LiAcCrH6 (space group P-6m2) | r2SCAN + spin-orbit coupling | local orbital moment on Cr for spin quantisation along the a axis -0.021 Bohr magnetons
CrAsS (space group P213) | r2SCAN + spin-orbit coupling | local orbital moment on Cr for spin quantisation along the a axis -0.017 Bohr magnetons
V2RuIr (space group Immm) | r2SCAN + spin-orbit coupling | orbital moment per V atom (M ∥ c) 0.014 Bohr magnetons | orbital moment per Ru atom (M ∥ c) -0.003 Bohr magnetons | orbital moment per Ir atom (M ∥ c) -0.003 Bohr magnetons | orbital moment μ_L of V for b-axis magnetisation 0.000 Bohr magnetons | orbital moment μ_L of Ru for b-axis magnetisation 0.004 Bohr magnetons
Sc2CoAs (space group Amm2) | r2SCAN + spin-orbit coupling | orbital moment μ_L of Co for b-axis magnetisation 0.054 Bohr magnetons | orbital moment per Co atom (M ∥ c) 0.059 Bohr magnetons
FeIrBr6 (space group P-31c) | r2SCAN + spin-orbit coupling | orbital moment per Fe atom (M ∥ c) 0.099 Bohr magnetons | orbital moment per Ir atom (M ∥ c) 0.033 Bohr magnetons | μ_orb of Fe (spins ∥ [1 −1 0]) 0.102 Bohr magnetons | μ_orb of Ir (spins ∥ [1 −1 0]) 0.020 Bohr magnetons
Fe3Ni (space group Fm-3m) | r2SCAN + spin-orbit coupling | local orbital moment on Ni for spin quantisation along the a axis 0.065 Bohr magnetons
MnNiRhGa (space group F-43m) | r2SCAN + spin-orbit coupling | local orbital moment on Mn for spin quantisation along the a axis 0.013 Bohr magnetons | local orbital moment on Ni for spin quantisation along the a axis 0.033 Bohr magnetons | local orbital moment on Rh for spin quantisation along the a axis 0.016 Bohr magnetons
Ta4Fe2N (space group Fd-3m) | r2SCAN + spin-orbit coupling | local orbital moment on Fe for spin quantisation along the a axis 0.067 Bohr magnetons
MnRu (space group Pnma) | r2SCAN + spin-orbit coupling | local orbital moment on Ru for spin quantisation along the a axis -0.001 Bohr magnetons
HfVZn4 (space group F-43m) | r2SCAN + spin-orbit coupling | local orbital moment on Hf for spin quantisation along the a axis 0.004 Bohr magnetons | local orbital moment on V for spin quantisation along the a axis -0.068 Bohr magnetons
NiPt2Ag (space group P4/mmm) | r2SCAN + spin-orbit coupling | orbital moment per Ag atom (M ∥ c) -0.003 Bohr magnetons
NbVO4 (space group P21/c) | r2SCAN + spin-orbit coupling | orbital moment μ_L of V for b-axis magnetisation -0.029 Bohr magnetons